The O 1s core level of CrAsO4 in Pnma (reference: IrO2, in space group 136) was studied in r2SCAN, where its binding energy from the valence band top equals 529.91 eV, its binding energy shift equals -0.09 eV, its initial state part of the shift equals -1.80 eV and its screening part of the shift equals 1.71 eV. Within r2SCAN, the Sr(3d) photoemission peak of Sr2Sn in No. 62 (reference: strontium, in space group 225) is found to have a binding energy from the valence band top of 133.62 eV, a binding energy shift of -0.58 eV, an initial state part of the shift of -0.86 eV and a screening part of the shift of 0.28 eV. The As(3d5/2) photoemission peak of CuAu-ordered Ga2AsP was studied in HSE06, where its binding energy from the valence band top equals 39.94 eV. The Al 2p3/2 core level of dehydroxylated pyrophyllite (Al2Si4O11) in P-1 was studied in HSE06, where its binding energy from the valence band top equals 71.70 eV. Within HSE06, the Ba(3d5/2) photoemission peak of Ba4HfTi3O12 in No. 107 is found to have a binding energy from the valence band top of 772.70 eV. Within HSE06, the Ba(3d5/2) photoemission peak of NASICON-type BaZr4(PO4)6 is found to have a binding energy from the valence band top of 773.59 eV. The P 2p3/2 core level of MgGeP2 in I-42d was studied in HSE06, where its binding energy from the valence band top equals 127.65 eV. Within r2SCAN, the As 3d core level of GaAl3As4 in P-43m (reference: arsenic, in space group 166) is found to have a binding energy from the valence band top of 40.00 eV, a binding energy shift of -1.70 eV, an initial state part of the shift of -2.20 eV and a screening part of the shift of 0.49 eV. Within HSE06, the Al(2p3/2) photoemission peak of BaAl2O4 (barium aluminate) in No. 182 is found to have a binding energy from the valence band top of 70.25 eV. Within HSE06, the Sb(3d5/2) photoemission peak of ZnSnSb2 (zinc tin antimonide) in No. 122 is found to have a binding energy from the valence band top of 525.05 eV. The O(1s) photoemission peak of α-quartz silica in No. 154 was studied in HSE06, where its binding energy from the valence band top equals 527.84 eV. Within r2SCAN, the C(1s) photoemission peak of moissanite-6H (silicon carbide) (reference: graphite, in space group 194) is found to have a binding energy from the valence band top of 281.58 eV, a binding energy shift of -2.82 eV, an initial state part of the shift of -2.68 eV and a screening part of the shift of -0.13 eV. Within r2SCAN+U, the P(2p3/2) photoemission peak of BaFe2(PO4)2 in No. 1 is found to have a binding energy from the valence band top of 134.10 eV. Within r2SCAN, the Al(2p) photoemission peak of In7AlSb8 in No. 216 (reference: aluminium, in space group 225) is found to have a binding energy from the valence band top of 73.22 eV, a binding energy shift of 0.52 eV, an initial state part of the shift of 0.22 eV and a screening part of the shift of 0.30 eV. The O(1s) photoemission peak of trirutile zinc tantalate was studied in HSE06, where its binding energy from the valence band top equals 526.84 eV. The Al 2p3/2 core level of Gd3Al5O12 in Ia-3d was studied in HSE06, where its binding energy from the valence band top equals 70.46 eV. Within r2SCAN, the Ba(3d) photoemission peak of BaCu2SnS4 (CBTS) in No. 152 (reference: barium, in space group 229) is found to have a binding energy from the valence band top of 780.04 eV, a binding energy shift of -0.46 eV, an initial state part of the shift of -1.80 eV and a screening part of the shift of 1.34 eV. Within HSE06, the O(1s) photoemission peak of Sr2Nb2O7 (strontium pyroniobate) in No. 63 is found to have a binding energy from the valence band top of 526.50 eV. The Mg(2p) photoemission peak of MgCdTe2 in No. 122 (reference: magnesium, in space group 194) was studied in r2SCAN, where its binding energy from the valence band top equals 49.68 eV, its binding energy shift equals 0.18 eV, its initial state part of the shift equals -0.80 eV and its screening part of the shift equals 0.98 eV. Within HSE06, the Ba(3d5/2) photoemission peak of Ba3Si2B6O16 in No. 2 is found to have a binding energy from the valence band top of 773.23 eV. The Ga 2p core level of CuAu-ordered GaAlAs2 in P-4m2 (reference: gallium, in space group 64) was studied in r2SCAN, where its binding energy from the valence band top equals 1116.49 eV, its binding energy shift equals 0.09 eV, its initial state part of the shift equals -0.53 eV and its screening part of the shift equals 0.62 eV. Within r2SCAN, the Ga(2p) photoemission peak of ScGa3N4 in No. 8 (reference: gallium, in space group 64) is found to have a binding energy from the valence band top of 1115.31 eV, a binding energy shift of -1.09 eV, an initial state part of the shift of -2.49 eV and a screening part of the shift of 1.40 eV. Within HSE06, the Sn(3d5/2) photoemission peak of tetragonal inverse spinel magnesium orthostannate is found to have a binding energy from the valence band top of 480.69 eV. The O(1s) photoemission peak of 3R-AgRhO2 was studied in HSE06, where its binding energy from the valence band top equals 528.28 eV.